Computed values

compound & symmetry & case & functional & remark & result \\
\hline
LaPbO & P4/nmm & - & HSE06 & - & average volume per atom 24 Å3/atom \\
Pb3O2Br2 & Pnma & - & r²SCAN+rVV10 & - & Vzz(O) 2.27 ×10²¹ V/m²; quadrupole asymmetry parameter for oxygen 0.78; magnitude of CQ(O) 1.41 MHz; position of the highest-frequency peak in the oxygen NQR spectrum 0.386 MHz \\
RbGaAs & C2/m & - & r²SCAN+rVV10 & - & VB1–VB2 splitting 0.60 eV \\
LaCrSb3 (lanthanum chromium triantimonide) & Pbcm & - & r²SCAN+rVV10 & - & mean La Bader volume 23.0 Å^3; mean Cr Bader volume 13.0 Å^3; mean Sb Bader volume 31.1 Å^3 \\
TlIF4 & C2/c & - & r²SCAN + spin-orbit coupling & - & r²SCAN bandgap including SOC 3.24 eV \\
ScZr5N6 & C2/m & - & r²SCAN & - & plasma frequency ωp 6.49 eV; RMS Fermi velocity 8.20 ×10⁵ m/s; figure of merit ρ0λ 10.1 ×10⁻¹⁶ Ω m²; lowest free-carrier plasma energy 5.88 eV; plasma frequency along the direction where it is highest 7.05 eV; product of bulk resistivity and mean free path (ρ0λ) along the optimal axis 8.73 ×10⁻¹⁶ Ω m² \\
Bi3InMo2O12 & C2/c & - & r²SCAN & - & rms vibrational amplitude of Mo in the a direction at 298 K 0.081 Å; square root of the b-axis mean-square displacement of Mo at 298 K 0.097 Å; u_rms of Mo along c at 298 K 0.083 Å; rms vibrational amplitude of O in the a direction at 298 K 0.108 Å; square root of the b-axis mean-square displacement of O at 298 K 0.110 Å; u_rms of O along c at 298 K 0.108 Å \\
YWGe3 & P6_3/mmc & - & r²SCAN & - & PDOS(EF) of yttrium 4d orbitals per eV per atom of Y 0.18; PDOS(EF) of tungsten 5d orbitals per eV per atom of W 0.56; PDOS(EF) of germanium 4s orbitals per eV per atom of Ge 0.014; PDOS(EF) of germanium 4p orbitals per eV per atom of Ge 0.11 \\
Mn(PO4)F & P2_1/c & - & HSE06 & - & calculated lowest direct bandgap 2.38 eV \\
amorphous Al48Si45Y7 oxide & - & - & HSE06 & a learned potential made the glass & calculated band gap including tail states 5.666 eV \\
ZnO(10-10) covered by NbCr2 & - & - & r²SCAN & - & areal energy density of the interface -0.07 J/m^2 \\
SrCaPd5Ge2 & P4/mmm & - & r²SCAN & - & spectral reflectance R(λ) at 450 nm 54 %; spectral reflectance R(λ) at 550 nm 55 %; spectral reflectance R(λ) at 633 nm 56 %; spectral reflectance R(λ) at 650 nm 56 % \\
HfCoGa & P-62m & - & r²SCAN & - & N(EF) with SOC 0.56 per eV per atom \\
Zr8In & I4/mmm & - & GGA-PBEsol & - & elastic stiffness constant C33 117.3 GPa; elastic stiffness constant C44 59.18 GPa; polycrystalline Poisson's ratio ν (Hill average) 0.336; isotropic aggregate VP 4.576 km/s; transverse wave speed cT in a polycrystalline solid 2.272 km/s; elastic Debye temperature θD 270.9 K \\
BaAg2SiSe2Te2 & Fmm2 & - & r²SCAN & - & orientationally averaged effective hole mass (harmonic average) 0.414 m₀ \\
Ag2HgGeS4 & I-42m & F on S's site & r²SCAN with HSE06 band edges & - & donor level (1+/0) above Ev 1.22 eV; donor level (1+/0) below Ec 0.01 eV \\